crystal  symmetry  system  method  remark  surface energy σ [J/m2]
Dy3Se4  I-43d  (100) surface  r²SCAN+rVV10  -  0.77
tetragonal Ti2FeIn  P4/mmm  (110) slab, thickness t = 8.2 Å  SevenNet-0 (machine-learned potential)  -  1.48
U2Pt2In  P42/mnm  (100) surface, 14.8 Å film  r²SCAN  doubtful: it includes the strain energy of another functional's geometry  1.74
ZrRh4Zn2Ga  P4/mmm  (101) surface, ending in half a plane of Zn over Rh  r²SCAN  -  2.25
Na3TaNb2O6  P63/mmc  (0001) surface  r²SCAN  may be polar  1.08
VAl  P4/mmm  (110) surface  r²SCAN  -  1.86
orthorhombic Ti3Co5  Cmmm  (010) slab  r²SCAN  -  2.34
rhombohedral Cd3Zn2SSe4  R3m  (11-20) slab, thickness t = 8.3 Å  HSE  -  0.30
monoclinic Ta5Ni  C2/m  (201) slab, spin-unpolarized  r²SCAN  -  2.58
triclinic CoNi3H6  P1  (112) slab  r²SCAN  -  0.98
layered perovskite SRO214  I4/mmm  (100) slab, thickness t = 5.7 Å  HISS+SOC  doubtful: it includes the strain energy of another functional's geometry  1.28
hexagonal Ca2Y3Ge3  P63/mcm  (11-22) slab  r²SCAN  -  0.97
monoclinic RbCrI3  C2/c  (100) slab, top layer I, then Rb  r²SCAN+U+rVV10  -  0.16
orthorhombic Ni2PdP  Cmcm  (010) slab, spin-unpolarized  r²SCAN  -  1.69
hexagonal CsBaSb  P-62m  (10-11) slab  r²SCAN  may be polar  0.34
orthorhombic Ba3ZrF10  Cmcm  (010) slab  r²SCAN  -  0.55
Sr5Sb3F  I4/mcm  (112) surface, ending in half a plane of Sr2F2 over Sr  r²SCAN+rVV10  -  0.69
hexagonal TlY4S3  P63/mmc  (10-11) slab  r²SCAN  -  0.92
LaNiGe3  I4mm  (110) surface, no spin  r²SCAN  -  1.05
tetragonal Mg2GeSiN4  I-42m  (211) slab  r²SCAN  may be polar  2.35
triclinic LaYScAlO6  P-1  (-112) slab  r²SCAN  -  1.37
tetragonal Mn2Fe5Al  I4/mmm  (100) slab  r²SCAN  -  2.14
triclinic ordered Hf0.875Ti0.125O2  P1  (010) slab  r²SCAN  -  1.36
trigonal Na2Ca11Mg21Ga2O36  P-3m1  (0001) slab  r²SCAN  may be polar  2.49
AuInSe2  I-42m  (103) surface, ending in Se over In  r²SCAN+rVV10  -  0.44
cubic Ta2WOs  Fm-3m  (211) slab  r²SCAN  -  3.49
monoclinic Ba2GeTe4  P21/m  (010) slab  r²SCAN  -  0.24
anti-CdCl2-type yttrium hypocarbide  -  (11-20) slab, thickness t = 10.7 Å  PET-OMAD-S (machine-learned potential)  -  1.12
cubic trithorium tetranitride  I-43d  (211) slab  r²SCAN  -  1.30
rhombohedral Ca2MgCdAs2Te  R3m  (11-20) slab  r²SCAN+rVV10  -  0.90
orthorhombic scandium orthovanadate  Cmcm  (010) slab  r²SCAN  -  0.79
orthorhombic HoGeSi  Cmcm  (041) slab  r²SCAN  -  0.84